{"compound": "SiSb4", "space_group": "No. 166", "method": "r2SCAN+rVV10", "unit cell volume (hexagonal axes) [Å³]": 394.5, "number of formula units Z": 3}
{"compound": "vanadium monoxide (VO)", "space_group": "No. 216", "method": "N12", "remark": "not the ground state; doubtful", "unit cell volume (8 atoms) [Å³]": 90.31, "volume per atom [Å³]": 11.29}
{"compound": "zinc-blende magnesium telluride", "method": "HISS", "unit cell volume (Z = 4) [Å³]": 268.4}
{"compound": "TiFe2MnO6", "space_group": "No. 146", "method": "r2SCANh", "unit cell volume (hexagonal axes, Z = 3) [Å³]": 308.7}
{"compound": "CdCu2S4", "space_group": "No. 88", "method": "SevenNet-l3i5 (machine-learned potential)", "remark": "doubtful: it relaxed to a cell whose proportions differ from the given one's by over 8%", "unit cell volume (28 atoms) [Å³]": 529.5}
{"compound": "hexagonal indium nitride", "method": "PBE", "unit cell volume (4 atoms) [Å³]": 64.26}
{"compound": "PbBr2O4", "space_group": "No. 70", "method": "r2SCAN", "unit cell volume [Å³]": 948.1, "number of atoms in the cell": 56}
{"compound": "Ir2Ni", "space_group": "P-3m1", "method": "r2SCAN+rVV10", "unit cell volume (Z = 1) [Å³]": 39.07}
{"compound": "Bi2Lu3SbO6", "space_group": "No. 12", "method": "optPBE-vdW", "unit cell volume (24 atoms) [Å³]": 429.4}
{"compound": "Pd", "space_group": "Fm-3m", "method": "r2SCAN+rVV10", "unit cell volume [Å³]": 58.89, "number of atoms in the cell": 4, "volume per atom [Å³]": 14.72}
{"compound": "V2MoFe", "space_group": "Fm-3m", "method": "LDA", "unit cell volume [Å³]": 196.5, "number of atoms in the cell": 16}
{"compound": "SnCu2TeSe2", "space_group": "No. 44", "method": "r2SCAN", "unit cell volume (Z = 2) [Å³]": 300.4}
{"compound": "Al3ZnNb2", "space_group": "No. 166", "method": "r2SCAN", "unit cell volume (hexagonal axes) [Å³]": 277.3, "number of formula units Z": 3}
{"compound": "ZrCuAl", "space_group": "P-6m2", "method": "r2SCAN+SOC", "unit cell volume [Å³]": 101.1, "number of atoms in the cell": 6}
{"compound": "Mo3ZrN4", "space_group": "No. 164", "method": "r2SCAN", "unit cell volume [Å³]": 83.90, "number of atoms in the cell": 8}
{"compound": "ZrTiPb2O6", "space_group": "No. 123", "method": "MACE-MPA-0 (machine-learned potential)", "unit cell volume (10 atoms) [Å³]": 137.8, "volume per atom [Å³]": 13.78}
{"compound": "Pd3B", "space_group": "No. 62", "method": "r2SCAN", "unit cell volume [Å³]": 203.4, "number of formula units Z": 4}
{"compound": "Ir3PuB2", "space_group": "No. 191", "method": "PET-OMat-S (machine-learned potential)", "unit cell volume [Å³]": 81.29, "number of atoms in the cell": 6}
{"compound": "Ag4CsRbP2", "space_group": "No. 119", "method": "AM05", "unit cell volume [Å³]": 512.5, "number of atoms in the cell": 16}
{"compound": "Sn2W", "space_group": "No. 180", "method": "PBEsol", "unit cell volume [Å³]": 171.9, "number of formula units Z": 3}
{"compound": "lutetium fluoride (LuF3)", "space_group": "No. 221", "method": "PBEsol", "unit cell volume (4 atoms) [Å³]": 77.66}
{"compound": "SrPd5", "space_group": "P6/mmm", "method": "PBE", "unit cell volume [Å³]": 115.5, "number of formula units Z": 1, "volume per atom [Å³]": 19.26}
{"compound": "SnCa2S4", "space_group": "No. 65", "method": "r2SCAN+rVV10", "unit cell volume [Å³]": 348.6, "number of formula units Z": 2}
{"compound": "Sc2O", "space_group": "No. 186", "method": "MACE-MPA-0 (machine-learned potential)", "unit cell volume [Å³]": 94.05, "number of atoms in the cell": 6}
{"compound": "Hg4ZnSe4Te", "space_group": "Imm2", "method": "PBEsol", "unit cell volume [Å³]": 574.5, "number of formula units Z": 2}
{"compound": "TiTaCSi", "space_group": "R3m", "method": "PET-OMAD-S (machine-learned potential)", "unit cell volume (hexagonal axes, Z = 3) [Å³]": 158.5, "volume per atom [Å³]": 13.21}
{"compound": "Au2CdPbS4", "space_group": "Pmn21", "method": "r2SCAN", "unit cell volume [Å³]": 401.8, "number of formula units Z": 2}
{"compound": "SnTe2", "space_group": "Fd-3m", "method": "PBEsol", "unit cell volume (Z = 16) [Å³]": 1457}
{"compound": "C19H18ClNO", "space_group": "No. 2", "method": "r2SCAN+rVV10", "unit cell volume [Å³]": 734.4, "number of atoms in the cell": 80, "volume per atom [Å³]": 9.180}
{"compound": "V2RbHS2", "space_group": "No. 123", "method": "HSE06", "unit cell volume [Å³]": 111.6, "number of atoms in the cell": 6}
{"compound": "In2Al3BN6", "space_group": "No. 1", "method": "PET-OMat-S (machine-learned potential)", "unit cell volume (Z = 1) [Å³]": 133.5}
{"compound": "LaSiBi2", "space_group": "No. 123", "method": "PBEsol", "unit cell volume [Å³]": 106.6, "number of atoms in the cell": 4}